Calculated properties

DFT (r2SCAN) predicts that Ge₁₆O (C2) (treated as non-magnetic) has a volume of 22.2 Å³/atom.
DFT (r2SCAN) predicts that CrPd₄Au intermetallic (C2/m) has a plasma frequency of 3.65 eV, a rms Fermi velocity of 2.88 ×10⁵ m/s, a resistivity times mean free path of 13.2 ×10⁻¹⁶ Ω m², a lowest plasma frequency of 3.14 eV, a highest plasma frequency of 3.89 eV and a resistivity times mean free path along best axis of 11.6 ×10⁻¹⁶ Ω m².